{"compound": "GaGeTe/PtSeTe vdW heterojunction", "method": "r2SCAN+rVV10 with HSE06 band edges", "conduction band discontinuity ΔEc (positive if higher in the top layer) [eV]": -0.0788}